Calculated properties

## Ta3Ni2 (I4/mmm)
DFT-PBEsol results
unit cell volume: 148.2 Å³
number of formula units Z: 2

## Hf₂Zr₃S₁₀ (I4/mmm)
MACE-MPA-0 (machine-learned potential) results
unit cell volume: 610.7 Å³
number of formula units Z: 2
volume per atom: 20.36 Å³

## NiPt₈Ga₂ (C2/m)
DFT-r2SCAN results
unit cell volume: 325.4 Å³
number of formula units Z: 2
volume per atom: 14.79 Å³

## AuAl₃ (P6₃/mmc)
DFT-PBEsol results
unit cell volume: 140.8 Å³
number of atoms in the cell: 8
volume per atom: 17.61 Å³

## hcp Ti
EAM (force field) results
unit cell volume (2 atoms): 35.74 Å³

## Mn₂Zn₂N (P4/mmm)
DFT-PBEsol results
unit cell volume (Z = 1): 60.88 Å³
volume per atom: 12.18 Å³

## SnNbO4 (C2/c)
DFT-HSE06 results
unit cell volume: 611.5 Å³
number of atoms in the cell: 48
volume per atom: 12.74 Å³

## In₇Si₂ (P2₁/m)
DFT-r2SCAN results
unit cell volume: 1846 Å³
number of formula units Z: 8

## TeAsCl (P63mc)
HSE06+D3 results
unit cell volume: 160.6 Å³
number of atoms in the cell: 6
volume per atom: 26.76 Å³

## Mg₂Si₂AsP₃ (C2)
DFT-r2SCAN results
unit cell volume: 343.2 Å³
number of formula units Z: 2
volume per atom: 21.45 Å³

## CoNiB₂ (C2/m)
DFT-r2SCAN results
unit cell volume (16 atoms): 124.1 Å³

## SbNbCl4I4 (Pmmm)
PBE+D3(BJ) results
unit cell volume: 307.5 Å³
number of formula units Z: 1
volume per atom: 30.75 Å³

## ordered In₀.₈Al₀.₂P₀.₈As₀.₂ (Cm)
PBEsol+D3 results
unit cell volume: 496.0 Å³
number of atoms in the cell: 20

## MgCdTe₂ (P4/mmm)
SCAN results
unit cell volume: 108.5 Å³
number of formula units Z: 1

## KLaSe₂ (R3̄m)
MACE-MPA-0 (machine-learned potential) results
unit cell volume (hexagonal axes, 12 atoms): 396.7 Å³

## LuBi3Mo4N12 (C2)
DFT-PBEsol results
unit cell volume: 608.0 Å³
number of atoms in the cell: 40

## chalcopyrite CuGaSe2 (I-42d)
DFT-r2SCAN results
unit cell volume: 349.4 Å³
number of atoms in the cell: 16
volume per atom: 21.84 Å³

## TlCrCl₃ (C2/c)
r2SCAN+U+rVV10 results
unit cell volume: 1005 Å³
number of formula units Z: 8

## W₃TaMo₂Al₂ (Pmm2)
PET-OMAD-S (machine-learned potential) results
unit cell volume: 123.0 Å³
number of atoms in the cell: 8

## rock salt NaBr (Fm3̄m)
rSCAN results
unit cell volume: 210.1 Å³
number of atoms in the cell: 8

## InGa₃Se₄ (P3m1)
PET-OMat-S+D3(BJ) (machine-learned potential) results
unit cell volume: 205.3 Å³
number of formula units Z: 1

## magnesiocoulsonite (MgV₂O₄)
DFT-PBE results
unit cell volume: 597.5 Å³
number of atoms in the cell: 56

## wurtzite ZnTe (P63mc)
PBE+D3(BJ) results
unit cell volume (Z = 2): 113.7 Å³

## Hf₃Co₂Si₃ (Cmcm)
DFT-r2SCAN results
unit cell volume (Z = 4): 480.3 Å³
volume per atom: 15.01 Å³